- R3m BaTiO3(11-20) on top of P4mm PbTiO3(100): r2SCAN+rVV10 with HSE06 band edges valence offset (film less substrate) -0.82 eV, conduction offset (film less substrate) -0.01 eV
- PuCu2Br6 [P2_1/c, monoclinic]: r2SCAN+U+rVV10 volume 28.1 Å³/atom
- Zn8TeSe7 [F-43m], Er on Zn's site, site 16e at 0.62 0.62 0.62, in the growth that favours it most: r2SCAN with HSE06 band edges (remark: further charges may be stable) formation energy with Fermi level in mid gap 0.91 eV
- LiSi2N3 [Cmc2_1, orthorhombic]: r²SCAN mean Bader basin volume (Li) 3.1 Å³, mean Bader basin volume (Si) 3.1 Å³, mean Bader basin volume (N) 16.2 Å³
- Ti2W2Cu3 [P3m1]: LDA (remark: doubtful: it includes the strain energy of another functional's geometry) formation energy 0.05 eV/atom
- AgHg2GaS4 [I-42m]: r2SCAN shifted to the HSE06 gap refractive index at 589 nm (across c) 2.81, refractive index at 589 nm (along c) 2.75
- Sn2Pb5Se7 [Immm, orthorhombic], neutral vacant Se site (VSe) (site 3 of 4), 28-atom cell, chemical potentials of the pure elements: r²SCAN formation energy 2.47 eV
- PuAgH2Cl8 [P-1, triclinic]: HSE06 calculated band gap 1.37 eV
- Mo2TaO8 [Cm, monoclinic]: GW (G0W0@r2SCAN) calculated band gap 1.89 eV
- quartz-type boron arsenate [P3_121, trigonal], evaluated at temperature T = 300 K: r²SCAN lattice thermal conductivity (a) 8.7 W/(m K), lattice thermal conductivity (b) 8.7 W/(m K), lattice thermal conductivity (c) 17 W/(m K)
- NiCu3 [I4/mmm]: r²SCAN absorption of a small sphere in water (400 to 700 nm) 19 μm²/μm³, absorption of a small sphere in water (700 to 1350 nm) 3.9 μm²/μm³
- SrSiAs2, (110) film, about 10 Å thick (on the ordered crystal's own axes), with Sb for the outermost As: GGA-PBEsol ionization energy 4.47 eV
- SnGaNi [I4/mmm, tetragonal]: r²SCAN shear modulus 53 GPa, Young's modulus 136 GPa
- SrSi2-type barium disilicide, Al-for-Si substitution (AlSi), 1-in-32 replacement: PET-OMat-S (machine-learned potential) substitution energy 0.00 eV
- InAuPtPd [Pmmm, orthorhombic]: r²SCAN colour CIELAB (L*) 83, colour CIELAB (a*) -1, colour CIELAB (b*) 7, colour CIELAB (C*) 7
- InBeRbCl4 [P2_1/m, monoclinic]: r2SCAN+rVV10 quadrupole coupling size (Be) 0.062 MHz, highest NQR line (Be) 0.032 MHz, field gradient Vzz (In) 1.91 ×10²¹ V/m², field gradient's asymmetry (In) 0.79, quadrupole coupling size (In) 35.7 MHz, highest NQR line (In) 5.64 MHz
- NiAlSn [F-43m]: r²SCAN unscreened plasma energy of free electrons 7.20 eV, lowest plasmon 15.53 eV, sunlight absorbed by an opaque piece 37 %, daylight through a 10 nm film 35 %, mean interband ε2 from 800 to 2500 nm 4.9
- rock salt beryllium sulfide: QSGW calculated smallest direct gap 5.518 eV
- BaAu2Cu3 [P6/mmm]: r²SCAN formation energy -0.24 eV/atom
- ZrNi4As2 [P42/mnm]: r2SCAN+rVV10 bulk modulus 193 GPa
- Ba2Cu2TeSF2 [P4mm], electrons: HSE06 with spin–orbit coupling Seebeck coefficient at 300 K (doping 1e+18 per cm³) -401 μV/K, Seebeck coefficient at 300 K (doping 1e+19 per cm³) -211 μV/K, Seebeck coefficient at 300 K (doping 1e+20 per cm³) -70 μV/K, Seebeck coefficient at 300 K (doping 1e+21 per cm³) -39 μV/K
- holmium polonide [Fm-3m, cubic]: r2SCAN+rVV10 permittivity at 633 nm (ε1) -1.7, permittivity at 633 nm (ε2) 4.3
- ZrScN2 [P4/mmm, tetragonal]: GGA-PBEsol volume 11.5 Å³/atom
- InCuPdZr [P4_2/mmc, tetragonal]: GGA-PBEsol density of states within about 0.4 eV of the Fermi level 0.424 states/eV per atom